Calculated properties

When Cu5Au7 in C2/m is calculated with r²SCAN, the abs. cross section per particle volume (small sphere in water, 400–700 nm) is 29 μm²/μm³ and the abs. cross section per particle volume (small sphere in water, 700–1350 nm) is 1.8 μm²/μm³.

We ran r²SCAN on La6CO5 in C2/m, no. 12 and found that its abs. cross section per particle volume (small sphere in water, 400–700 nm) is 38 μm²/μm³ and its abs. cross section per particle volume (small sphere in water, 700–1350 nm) is 20 μm²/μm³.

We ran r²SCAN on Pd6AuBi in Fm-3m and found that its abs. cross section per particle volume (small sphere in water, 400–700 nm) is 15 μm²/μm³ and its abs. cross section per particle volume (small sphere in water, 700–1350 nm) is 3.5 μm²/μm³.

When BiAu2Pd3 in Cmmm, no. 65 is calculated with r²SCAN, the abs. cross section per particle volume (small sphere in water, 400–700 nm) is 14 μm²/μm³ and the abs. cross section per particle volume (small sphere in water, 700–1350 nm) is 4.4 μm²/μm³.

We ran r²SCAN on RhRuBaGe2 in I-4m2, no. 119 and found that its abs. cross section per particle volume (small sphere in water, 400–700 nm) is 16 μm²/μm³ and its abs. cross section per particle volume (small sphere in water, 700–1350 nm) is 7.0 μm²/μm³.

When Ga2In2Ba3 in C2/m, no. 12 is calculated with r²SCAN, the abs. cross section per particle volume (small sphere in water, 400–700 nm) is 21 μm²/μm³ and the abs. cross section per particle volume (small sphere in water, 700–1350 nm) is 6.4 μm²/μm³.

We ran r²SCAN on PtAu in R-3m and found that its abs. cross section per particle volume (small sphere in water, 400–700 nm) is 18 μm²/μm³ and its abs. cross section per particle volume (small sphere in water, 700–1350 nm) is 4.0 μm²/μm³.

We ran r²SCAN on Sc4Rh2In5 in P2/m and found that its abs. cross section per particle volume (small sphere in water, 400–700 nm) is 18 μm²/μm³ and its abs. cross section per particle volume (small sphere in water, 700–1350 nm) is 4.8 μm²/μm³.

When Ni20Zr3B6 in Fm-3m, no. 225 is calculated with r²SCAN, the abs. cross section per particle volume (small sphere in water, 400–700 nm) is 14 μm²/μm³ and the abs. cross section per particle volume (small sphere in water, 700–1350 nm) is 4.4 μm²/μm³.

We ran r²SCAN on TcLaSiN in P4/nmm, no. 129 and found that its abs. cross section per particle volume (small sphere in water, 400–700 nm) is 15 μm²/μm³ and its abs. cross section per particle volume (small sphere in water, 700–1350 nm) is 7.0 μm²/μm³.

We ran r²SCAN on CoSc3B7 in Cmcm, no. 63 and found that its abs. cross section per particle volume (small sphere in water, 400–700 nm) is 12 μm²/μm³ and its abs. cross section per particle volume (small sphere in water, 700–1350 nm) is 6.8 μm²/μm³.

When RuTaSi in P-62m, no. 189 is calculated with r²SCAN, the abs. cross section per particle volume (small sphere in water, 400–700 nm) is 9.9 μm²/μm³ and the abs. cross section per particle volume (small sphere in water, 700–1350 nm) is 3.8 μm²/μm³.

We ran r²SCAN on InPt5Te in P4/mmm, no. 123 and found that its abs. cross section per particle volume (small sphere in water, 400–700 nm) is 14 μm²/μm³ and its abs. cross section per particle volume (small sphere in water, 700–1350 nm) is 3.6 μm²/μm³.

We ran r²SCAN+rVV10 on ReOF3 in P42/mnm and found that its abs. cross section per particle volume (small sphere in water, 400–700 nm) is 17 μm²/μm³ and its abs. cross section per particle volume (small sphere in water, 700–1350 nm) is 6.8 μm²/μm³.

When SnRu2Y2 in C2/c, no. 15 is calculated with r²SCAN, the abs. cross section per particle volume (small sphere in water, 400–700 nm) is 13 μm²/μm³ and the abs. cross section per particle volume (small sphere in water, 700–1350 nm) is 4.0 μm²/μm³.

When Ga6InZn in P4/mmm, no. 123 is calculated with r²SCAN, the abs. cross section per particle volume (small sphere in water, 400–700 nm) is 2.0 μm²/μm³ and the abs. cross section per particle volume (small sphere in water, 700–1350 nm) is 0.69 μm²/μm³.

When Ga8Pd3Y3 in C2/m, no. 12 is calculated with r²SCAN, the abs. cross section per particle volume (small sphere in water, 400–700 nm) is 15 μm²/μm³ and the abs. cross section per particle volume (small sphere in water, 700–1350 nm) is 4.0 μm²/μm³.

We ran r²SCAN on La2Ga3Sn3 in Pmmm and found that its abs. cross section per particle volume (small sphere in water, 400–700 nm) is 13 μm²/μm³ and its abs. cross section per particle volume (small sphere in water, 700–1350 nm) is 3.0 μm²/μm³.

When NbTaB3 in Cmcm, no. 63 is calculated with r²SCAN, the abs. cross section per particle volume (small sphere in water, 400–700 nm) is 16 μm²/μm³ and the abs. cross section per particle volume (small sphere in water, 700–1350 nm) is 4.4 μm²/μm³.

When Al16Pt3Sc4 in P4/mmm, no. 123 is calculated with r²SCAN, the abs. cross section per particle volume (small sphere in water, 400–700 nm) is 12 μm²/μm³ and the abs. cross section per particle volume (small sphere in water, 700–1350 nm) is 3.7 μm²/μm³.

We ran r²SCAN on BiF4 in I41/amd, no. 141 and found that its abs. cross section per particle volume (small sphere in water, 400–700 nm) is 3.0 μm²/μm³ and its abs. cross section per particle volume (small sphere in water, 700–1350 nm) is 19 μm²/μm³.

We ran r²SCAN on Ir3Rh2Mo3 in Immm, no. 71 and found that its abs. cross section per particle volume (small sphere in water, 400–700 nm) is 7.0 μm²/μm³ and its abs. cross section per particle volume (small sphere in water, 700–1350 nm) is 2.3 μm²/μm³.